First-principles data

* BaCu2F8 (#5): HSE06 calculated E_gap 3.4 eV
* HfPdPb (F-43m): SOGGA11-X calculated E_gap 1.6 eV
* AsTeZn (#31), constrained to the CoAsTe lattice: HSE06 calculated E_gap 0.0 eV
* ThRhAs (P63mc): HSE06 calculated E_gap 0.0 eV
* Sc2SeTe2 (#9), sheared by +3% between the [010] and [001] axes: MS1 calculated E_gap 0.9 eV
* Ga3Pt2Sr (#191): mBEEF calculated E_gap 0.0 eV
* GeN4SiZn2 (#121): DD-RSH-CAM calculated E_gap 3.7 eV
* Ni2Li (P-3m1): HSE06 calculated E_gap 0.0 eV
* AcAs4K2LaLi4 (#12), -0.5% (001) biaxial strain: TASK calculated E_gap 1.9 eV
* BBi3O9Te (#173): DD-RSH-CAM with spin-orbit coupling calculated E_gap 4.4 eV
* V2Te3Se (C2/m): HSE06 calculated E_gap 0.0 eV
* AuOY (#129): HSE06 calculated E_gap 0.0 eV